First-principles data

| crystal | symmetry | theory | volume [Å³ per atom] |
|---|---|---|---|
| tetragonal TiCa₄Ba₂O₈ | No. 139 | DFT-r2SCAN | 16 |